First-principles data

compound; symmetry; theory; remark; result
α-Ti; -; PBE; -; cell volume (2 atoms) 34.77 Å³
β-Ge3N4; -; PBEsol; -; "volume of the conventional unit cell 173.0 Å³; number of formula units Z 2"
orthorhombic BiSbTi2Zr2; Cmcm; r²SCAN+SOC; -; "volume of the unit cell (24 atoms) 518.5 Å³; volume per atom 21.60 Å³"
cubic PbSe4Zn3; Pm-3m; MACE-MPA-0 (machine-learned potential); -; "cell volume 177.8 Å³; number of formula units Z 1"
AlBi2Se4; Pbam; r2SCAN; -; unit-cell volume (14 atoms) 372.1 Å³
cubic InPdPtY; F-43m; PBEsol; -; cell volume V (Z = 4) 300.3 Å³
hexagonal B4Co6Li; P-6m2; MACE-MPA-0 (machine-learned potential); -; "cell volume (11 atoms) 97.08 Å³; volume per atom 8.826 Å³"
tetragonal AuHfNbTi; P4mm; PBEsol; -; "unit cell volume 71.15 Å³; number of formula units Z 1"
hexagonal CCuNS; P6_3mc; r²SCAN+rVV10; -; "volume of the conventional unit cell (Z = 2) 133.0 Å³; volume per atom 16.63 Å³"
tetragonal CuO; P4_2/mmc; SevenNet-0 (machine-learned potential); -; "volume of the conventional unit cell 44.43 Å³; number of formula units Z 2"
hexagonal Al3Pt2U; P6/mmm; LDA; not the ground state; "volume of the unit cell 100.0 Å³; number of atoms in the cell 6"
cubic BaLiO6ReSr; F-43m; PBEsol; -; cell volume (40 atoms) 503.4 Å³